DFT results

ZrTi₃Mn₄Fe₄ (P-4m2, #115); r2SCAN; bulk modulus 121 GPa
HfPdCu (I4mm); r2SCAN; bulk modulus 164 GPa
ZnCrF₅ (C2/c, #15); r2SCAN+U; bulk modulus 64 GPa
Cu₃PtO₄ (Pmna, #53); r2SCAN+U+rVV10; bulk modulus 177 GPa
Ta₃Ru₄Ti (I4/mmm, #139); PET-OMat-S (machine-learned potential); bulk modulus 237 GPa
V₂CSn MAX phase; HISS; bulk modulus 123 GPa
Pt₂Cu₂Mn (R-3m, #166); PBEsol (remark: not the ground state); bulk modulus 187 GPa
Ca₄Ag₂Ge (R-3m, #166); r2SCAN; bulk modulus 34 GPa
Ta3GaSi (Cmmm); r2SCAN; bulk modulus 212 GPa
Hf₃TiN₄ (R-3m, #166); r2SCAN; bulk modulus 277 GPa
Mg₄(SO₄)₃(SeO₄) (P-4m2, #115); r2SCAN; bulk modulus 99 GPa
Mo₂Pt₂Se₅Te₃ (P3m1, #156); rVV10; bulk modulus 44 GPa
Li₂BeI₄ (I-42m, #121); r2SCAN+rVV10; bulk modulus 14 GPa
Au5GeBi (P4/mmm); r2SCAN; bulk modulus 102 GPa
Sr8Mo6O21 (P1); r2SCAN; bulk modulus 145 GPa
Ba8IrPd3 (C222); r2SCAN; bulk modulus 15 GPa
C₇H₅AtO₂ (P2₁, #4); PET-MAD-S 1.6+D3(BJ) (machine-learned potential); bulk modulus 11 GPa
Ca₂PdZn₂ (Immm, #71); r2SCAN; bulk modulus 53 GPa
Nb4W3 (Cm); PET-OMAD-S (machine-learned potential); bulk modulus 201 GPa
C₁₃H₁₆AgBrN₂ (P-1, #2); r2SCAN+rVV10; bulk modulus 10 GPa
Ni₂PtGe (P4/mmm, #123); r2SCAN; bulk modulus 220 GPa
Cu2Ge(PO4)2(OH)2·4H2O (P21/c); r2SCAN; bulk modulus 37 GPa
CoGe (cobalt monogermanide) (P6₃/mmc, #194); r2SCAN; bulk modulus 172 GPa
gadolinium orthoferrite (GdFeO₃); LAK, under hydrostatic pressure; bulk modulus 179 GPa; vs lab value: bulk modulus = 182 GPa (GdFeO3-type perovskite, isothermal, from high-pressure compression)